Calculated properties

We ran r²SCAN+rVV10 on Mn2WAl (Fm-3m) and found that its magnetic moment is 5.13 μB per formula unit.

We ran DFT (r2SCAN) on rhombohedral Pd₃Se₂ (No. 155) and found that its net moment per formula unit is 0.00 μB.

When hexagonal Ag₃Ca (No. 194) is calculated with DFT (r2SCAN), the net moment is 0.00 μB/formula unit.

When BOBr (P41) is calculated with DFT (r2SCAN), the total spin moment is 0.00 μB per formula unit.

When cubic CrF₆Sr (No. 225) is calculated with r²SCAN+SOC, the total spin moment is 2.0 μB per formula unit.

When Na2SrZrF8 (I422) is calculated with DFT (r2SCAN), the net moment per formula unit is 0.00 μB.

When Cs3ScBr4Cl2 (C2/c) is calculated with DFT-PBE, the total magnetic moment is 0.00 μB/formula unit.

We ran r²SCAN+U on triclinic NiO₄Pb₂ (No. 2) and found that its magnetic moment is 0.00 μB per formula unit.

We ran DFT (r2SCAN) on CaAgVO4 (Pnma) and found that its net moment per formula unit is 0.00 μB.

When tetragonal BW₂ (No. 140) is calculated with DFT-PBE, the magnetic moment per formula unit is 0.00 μB.

When triclinic Fe₉Se₁₀ (No. 2) is calculated with MVS (remark: another spin order may be lower), the net magnetic moment is 34.42 μB/formula unit.

We ran r²SCAN+rVV10 on PbMnO2 (R-3m) (remark: another spin order may be lower) and found that its net moment per formula unit is 3.98 μB.

We ran DFT (r2SCAN) on Li2AgIn2 (R-3m) and found that its magnetic moment per formula unit is 0.00 μB.

We ran DFT (r2SCAN) on cubic BaCoGa₆La (No. 216) and found that its total magnetic moment is 1.22 μB per formula unit.

We ran revTPSS on CaNi3 (R-3m) (remark: the magnetic order is undecided) and found that its total magnetic moment per formula unit is 0.90 μB.

When triclinic AgAs₇In₈S₃₂ (No. 1) is calculated with r²SCAN+rVV10 (remark: the magnetic order is undecided), the total magnetic moment is 2.00 μB per formula unit.

We ran DFT (r2SCAN) on L10 FeNi (No. 123) and found that its magnetic moment is 3.44 μB per formula unit.

When tetragonal InMo₂Ta₇ (No. 129) is calculated with r²SCAN+rVV10, the magnetic moment is 0.00 μB per formula unit.

We ran hybrid DFT (HSE06) on orthorhombic Na₂O₇Sn₃ (No. 62) and found that its total magnetic moment is 0.00 μB/formula unit.

We ran r²SCAN+rVV10 on tetragonal As₄Ba₄Zr (No. 137) and found that its total magnetic moment is 0.00 μB/formula unit.

When orthorhombic FeSi₂ (No. 69) is calculated with vdW-DF-cx, the total magnetic moment is 0.00 μB/formula unit.

When SrRh2B3 (I4/mmm) is calculated with DFT-PBEsol, the total spin moment is 0.00 μB/formula unit.

When monoclinic BaCaCuO₃ (No. 12) is calculated with r²SCAN+U, the magnetic moment is 0.00 μB per formula unit.

We ran DFT-PBE on monoclinic Mn₄Pt₃Si (No. 5) and found that its magnetic moment per formula unit is 0.13 μB.